ScCuIn (F-43m) / r2SCAN+rVV10 / unit cell volume (Z = 4): 242.1 Å³
Ni₂Zn₃Sn₂ (P6₃/mmc) / DFT-r2SCAN / unit cell volume (Z = 2): 243.5 Å³
CdZn₄O₅ (I-4) / HSE06+D3 / unit cell volume: 248.0 Å³ / number of formula units Z: 2 / volume per atom: 12.40 Å³
yttrium metaborate (YB₃O₆) (C2) / DFT-HSE06 / unit cell volume (20 atoms): 248.0 Å³ / volume per atom: 12.40 Å³
vanadium tetrafluoride (VF₄) (C2/c) / r2SCAN+U+rVV10 / unit cell volume: 2093 Å³ / number of atoms in the cell: 160
Tl₂HgCl₄ (P4/mmm) / r2SCAN+rVV10 / unit cell volume: 217.8 Å³ / number of formula units Z: 1
Ca₂AgAuP₂ (C2/m) / PET-MAD-S 1.6 (machine-learned potential) / unit cell volume (24 atoms): 500.3 Å³ / volume per atom: 20.85 Å³
PbPdNpSe₃ (P2₁/m) / r2SCAN+rVV10 / unit cell volume (12 atoms): 307.7 Å³
Sc₂AuCu (Fm-3m) / DFT-PBEsol / unit cell volume: 284.9 Å³ / number of formula units Z: 4
In₆TeSe₂S₁₂ (I4/m) / PET-OMat-S (machine-learned potential) / unit cell volume (Z = 2): 1127 Å³
Sr₂IrCuN₂ (Pmmm) / DFT-HSE06 / unit cell volume: 108.4 Å³ / number of atoms in the cell: 6
Si₂CGe (P-4m2) / DFT (LDA) / unit cell volume (8 atoms): 116.6 Å³
AlB2-type CaSi2 (P6/mmm) / DFT-HSE06 / unit cell volume (Z = 1): 60.92 Å³ / volume per atom: 20.31 Å³
Ti₃Se₄ (P6₃/m) / DFT-r2SCAN / unit cell volume (Z = 2): 305.3 Å³
CoAu₅Sn₂ (Pm) / DFT-PBEsol / unit cell volume: 146.9 Å³ / number of atoms in the cell: 8
YZrF7 (P21) / DFT-r2SCAN / unit cell volume: 278.6 Å³ / number of formula units Z: 2
Al₅Ni (P4/mmm) / DFT-PBEsol / unit cell volume (6 atoms): 88.16 Å³
krypton (Kr) (Fm-3m) / CHGNet 0.3.0+D3(BJ) (machine-learned potential) / unit cell volume (4 atoms): 219.5 Å³
Sr6IrIn2 (P21/c) / DFT-r2SCAN / unit cell volume: 736.4 Å³ / number of formula units Z: 2 / volume per atom: 40.91 Å³
LaYC₄ (Cmmm) / DFT-HSE06 / unit cell volume: 185.8 Å³ / number of atoms in the cell: 12
Rh₃Te₈ (P2/m) / DFT-r2SCAN / unit cell volume (Z = 1): 283.2 Å³
Sn₃TaC (Pm-3m) / SevenNet-l3i5 (machine-learned potential) / unit cell volume: 102.5 Å³ / number of atoms in the cell: 5
Al6AsP2Sb3 (P31m) / DFT-r2SCAN / unit cell volume (12 atoms): 301.9 Å³ / volume per atom: 25.16 Å³
Pt₂CuAu₆ (C2/m) / DFT-r2SCAN / unit cell volume (Z = 2): 294.7 Å³ / volume per atom: 16.37 Å³